{"formula": "ordered ZnSe₀.₅Te₀.₅", "sg": "Cm", "xc": "PET-OMat-S (machine-learned potential)", "unit cell volume (8 atoms) [Å³]": 212.8, "volume per atom [Å³]": 26.60}
{"formula": "KN₃", "sg": "P4/mmm", "xc": "GGA-PBEsol", "unit cell volume [Å³]": 68.29, "number of formula units Z": 1}
{"formula": "KLuP₂S₆", "sg": "P1̄", "xc": "r2SCAN meta-GGA", "unit cell volume [Å³]": 477.6, "number of formula units Z": 2}
{"formula": "SiSe₂", "sg": "P4̄m2", "xc": "r2SCAN+rVV10", "unit cell volume [Å³]": 74.28, "number of atoms in the cell": 3}
{"formula": "Sr2Pt3Cu", "sg": "R-3m", "xc": "PET-OMat-S (machine-learned potential)", "unit cell volume (hexagonal axes, Z = 3) [Å³]": 358.7}
{"formula": "Cs4ZnAs2", "sg": "R-3m", "xc": "MACE-MPA-0+D3(BJ) (machine-learned potential)", "unit cell volume (hexagonal axes, Z = 3) [Å³]": 930.9}
{"formula": "C₈H₂₀Cl₄N₂Pb", "sg": "P2₁/c", "xc": "r2SCAN+rVV10", "unit cell volume (70 atoms) [Å³]": 753.9}
{"formula": "TaSSe", "sg": "R3m", "xc": "optB88-vdW", "unit cell volume (hexagonal axes, Z = 3) [Å³]": 192.1}
{"formula": "Sc2TaNbGe2", "sg": "P-4m2", "xc": "PET-MAD-S 1.6 (machine-learned potential)", "unit cell volume [Å³]": 114.7, "number of formula units Z": 1, "volume per atom [Å³]": 19.11}
{"formula": "CaSiI₄", "sg": "P2₁/m", "xc": "r2SCAN+rVV10", "unit cell volume [Å³]": 445.7, "number of formula units Z": 2}
{"formula": "Cd₆As₃P", "sg": "R3̄m", "xc": "GGA-PBEsol", "unit cell volume (hexagonal axes) [Å³]": 740.7, "number of formula units Z": 3}
{"formula": "Mg2AgInS4", "sg": "Cm", "xc": "PET-OMat-S (machine-learned potential)", "unit cell volume (Z = 2) [Å³]": 385.1}
{"formula": "CsPbBr₃", "sg": "I4/mcm", "xc": "DFT-LDA", "unit cell volume [Å³]": 738.6, "number of atoms in the cell": 20, "volume per atom [Å³]": 36.93}
{"formula": "Pb₂AlNbO₆", "sg": "P4/mmm", "xc": "DFT-LDA", "unit cell volume (Z = 1) [Å³]": 118.6, "volume per atom [Å³]": 11.86}
{"formula": "CdHgS2", "sg": "P3m1", "xc": "PET-OMat-S (machine-learned potential)", "unit cell volume [Å³]": 106.4, "number of formula units Z": 1}
{"formula": "C₃H₁₁N₁₁O₃", "sg": "P1̄", "xc": "r2SCAN+rVV10", "unit cell volume (Z = 2) [Å³]": 500.6, "volume per atom [Å³]": 8.940}
{"formula": "Y₃Sc₂GaSe₆", "sg": "Cm", "xc": "MACE-MPA-0 (machine-learned potential)", "unit cell volume (24 atoms) [Å³]": 562.7}
{"formula": "W₂AlGaSe₈", "sg": "Cm", "xc": "PET-OMat-S+D3(BJ) (machine-learned potential)", "unit cell volume [Å³]": 502.7, "number of atoms in the cell": 24, "volume per atom [Å³]": 20.95}
{"formula": "Sr₃TeO₆", "sg": "P2₁/c", "xc": "r2SCANh", "unit cell volume [Å³]": 295.8, "number of atoms in the cell": 20, "volume per atom [Å³]": 14.79}
{"formula": "PtAgCu3", "sg": "R3m", "xc": "GGA-PBEsol", "unit cell volume (hexagonal axes) [Å³]": 199.9, "number of formula units Z": 3, "volume per atom [Å³]": 13.33}
{"formula": "LiFeHf2O6", "sg": "Amm2", "xc": "GGA-PBEsol", "remark": "not the ground state", "unit cell volume (20 atoms) [Å³]": 267.5}
{"formula": "Ta4WRe5", "sg": "R-3m", "xc": "GGA-PBE", "unit cell volume (hexagonal axes, 30 atoms) [Å³]": 487.5, "volume per atom [Å³]": 16.25}
{"formula": "LiTiO₂", "sg": "P3̄m1", "xc": "r2SCAN meta-GGA", "unit cell volume [Å³]": 36.67, "number of formula units Z": 1, "volume per atom [Å³]": 9.167}
{"formula": "spinel CdIn₂O₄", "sg": "Fd3̄m", "xc": "r2SCAN meta-GGA", "unit cell volume [Å³]": 785.1, "number of atoms in the cell": 56}
{"formula": "RhGa₂", "sg": "P4/mmm", "xc": "r2SCAN meta-GGA", "unit cell volume [Å³]": 50.61, "number of formula units Z": 1, "volume per atom [Å³]": 16.87}
{"formula": "Ta2Nb2C3", "sg": "I4/mmm", "xc": "PET-OMat-S (machine-learned potential)", "unit cell volume [Å³]": 177.4, "number of formula units Z": 2}
{"formula": "In₂Ga₂BN₅", "sg": "R3m", "xc": "r2SCAN meta-GGA", "unit cell volume (hexagonal axes) [Å³]": 360.2, "number of formula units Z": 3}
{"formula": "Ba₂AgO₃", "sg": "Pbcm", "xc": "r2SCAN meta-GGA", "unit cell volume (48 atoms) [Å³]": 876.0, "volume per atom [Å³]": 18.25}
{"formula": "HfSiO₄", "sg": "P2", "xc": "GGA-PBEsol", "unit cell volume [Å³]": 296.2, "number of formula units Z": 3}
{"formula": "GeSi₃", "sg": "Cmcm", "xc": "PET-OMat-S (machine-learned potential)", "unit cell volume [Å³]": 338.1, "number of formula units Z": 4}
{"formula": "YIr₂", "sg": "P6₃/mmc", "xc": "r2SCAN meta-GGA", "unit cell volume [Å³]": 213.7, "number of formula units Z": 4, "volume per atom [Å³]": 17.81}
{"formula": "BeSc₂P₂Se", "sg": "P6̄m2", "xc": "GGA-PBE", "unit cell volume [Å³]": 134.7, "number of formula units Z": 1, "volume per atom [Å³]": 22.44}